Computed values

ErSI (R-3m) by r2SCAN+rVV10 => conventional cell volume (hexagonal axes) 545.4 Å³, number of formula units Z 6
Ba3La2Ge3 (#193) by r2SCAN => conventional cell volume (Z = 2) 564.8 Å³
BaZnSi3 (#119) by PBEsol => conventional cell volume (Z = 2) 198.6 Å³
MgIr2Si2 (I4/mmm) by r2SCAN => conventional cell volume (Z = 2) 157.4 Å³